Simulation summary

We ran GW (G₀W₀@r2SCAN) on barium copper hafnium sulfide (BaCu2HfS4) [I222] (+2.4% uniaxial strain parallel to [100]) and found that its computed min. direct gap is 2.412 eV.
We ran HSE06+D3 on 3R-molybdenum diselenide and found that its computed min. direct gap is 2.038 eV and its reciprocal of the direction-averaged inverse hole effective mass is 0.880 m_e. Experimentally, MoSe2 (2H, P63/mmc) has a smallest direct gap of 1.69 eV (single crystal, 77 K, A exciton series limit, E perpendicular to c, exciton absorption series). Experimentally, MoSe2 (phase not stated) has a hole mass of 0.75 m_e (monolayer, spin-resolved, heavier of two spin-split valence bands).